Computed values

compound & space group & functional & result \\
\hline
Ni3Rh3S8 & R-3m & DFT-r2SCAN & states at the Fermi level per eV per atom of its element (Ni 3d) 0.76; states at the Fermi level per eV per atom of its element (Rh 4d) 0.40; states at the Fermi level per eV per atom of its element (S 3p) 0.39 \\
CuBi$_{2}$ & C2/m & r²SCAN+rVV10 & states at the Fermi level per eV per atom of its element (Cu 3d) 0.10; states at the Fermi level per eV per atom of its element (Bi 6s) 0.027; states at the Fermi level per eV per atom of its element (Bi 6p) 0.47 \\
CaIrCu & Imma & DFT-r2SCAN & states at the Fermi level per eV per atom of its element (Ca 3d) 0.28; states at the Fermi level per eV per atom of its element (Ir 5d) 0.81; states at the Fermi level per eV per atom of its element (Cu 3d) 0.14 \\
Sr2IrAuAl4 & Amm2 & DFT-r2SCAN & states at the Fermi level per eV per atom of its element (Sr 4d) 0.48; states at the Fermi level per eV per atom of its element (Ir 5d) 0.38; states at the Fermi level per eV per atom of its element (Au 5d) 0.066; states at the Fermi level per eV per atom of its element (Al 3p) 0.42 \\
Y3CF3 & R-3 & DFT-r2SCAN & states at the Fermi level per eV per atom of its element (Y 4d) 0.97; states at the Fermi level per eV per atom of its element (C 2p) 0.048; states at the Fermi level per eV per atom of its element (F 2p) 0.045 \\
HfV$_{2}$Se$_{6}$ & C2/m & r²SCAN+rVV10 & states at the Fermi level per eV per atom of its element (Hf 5d) 0.10; states at the Fermi level per eV per atom of its element (V 3d) 0.67; states at the Fermi level per eV per atom of its element (Se 4p) 0.16 \\
MnFeRh$_{14}$ & P4/mmm & DFT-r2SCAN & states at the Fermi level per eV per atom of its element (Mn 3d) 0.52; states at the Fermi level per eV per atom of its element (Fe 3d) 0.61; states at the Fermi level per eV per atom of its element (Rh 4d) 1.14 \\
Ta & P6$_{3}$/mmc & DFT-r2SCAN & states at the Fermi level per eV per atom of its element (Ta 5d) 0.37 \\
Mn$_{3}$Ru$_{4}$Ga & Pmmm & DFT-r2SCAN & states at the Fermi level per eV per atom of its element (Mn 3d) 0.35; states at the Fermi level per eV per atom of its element (Ru 4d) 0.70; states at the Fermi level per eV per atom of its element (Ga 4s) 0.024; states at the Fermi level per eV per atom of its element (Ga 4p) 0.16 \\
Hf2AsTe2 & R-3m & r²SCAN+rVV10 & states at the Fermi level per eV per atom of its element (Hf 5d) 0.49; states at the Fermi level per eV per atom of its element (As 4s) 0.007; states at the Fermi level per eV per atom of its element (As 4p) 0.073; states at the Fermi level per eV per atom of its element (Te 5s) 0.005; states at the Fermi level per eV per atom of its element (Te 5p) 0.15 \\
SrPt$_{2}$InSi & P4/nmm & DFT-r2SCAN & states at the Fermi level per eV per atom of its element (Sr 4d) 0.47; states at the Fermi level per eV per atom of its element (Pt 5d) 0.30; states at the Fermi level per eV per atom of its element (In 5s) 0.051; states at the Fermi level per eV per atom of its element (In 5p) 0.63; states at the Fermi level per eV per atom of its element (Si 3p) 0.43 \\
La3NiGa & C2/m & DFT-r2SCAN & states at the Fermi level per eV per atom of its element (La 5d) 0.98; states at the Fermi level per eV per atom of its element (La 4f) 0.12; states at the Fermi level per eV per atom of its element (Ni 3d) 0.36; states at the Fermi level per eV per atom of its element (Ga 4s) 0.022; states at the Fermi level per eV per atom of its element (Ga 4p) 0.26 \\
Pd$_{5}$Ag$_{2}$Au$_{2}$ & P$\bar{1}$ & DFT-r2SCAN & states at the Fermi level per eV per atom of its element (Pd 4d) 0.98; states at the Fermi level per eV per atom of its element (Ag 4d) 0.080; states at the Fermi level per eV per atom of its element (Au 5d) 0.19 \\
Ba$_{2}$MgPd$_{4}$In$_{3}$ & P$\bar{4}$m2 & DFT-r2SCAN & states at the Fermi level per eV per atom of its element (Ba 5d) 0.60; states at the Fermi level per eV per atom of its element (Pd 4d) 0.21; states at the Fermi level per eV per atom of its element (In 5s) 0.082; states at the Fermi level per eV per atom of its element (In 5p) 0.81 \\
Am2O2Se & P-3m1 & DFT-r2SCAN & states at the Fermi level per eV per atom of its element (Am 6d) 0.069; states at the Fermi level per eV per atom of its element (Am 5f) 1.07; states at the Fermi level per eV per atom of its element (O 2p) 0.12; states at the Fermi level per eV per atom of its element (Se 4p) 0.21 \\
LaCoSi & P4/nmm & r²SCAN+rVV10 & states at the Fermi level per eV per atom of its element (La 5d) 0.32; states at the Fermi level per eV per atom of its element (La 4f) 0.036; states at the Fermi level per eV per atom of its element (Co 3d) 0.28; states at the Fermi level per eV per atom of its element (Si 3p) 0.18 \\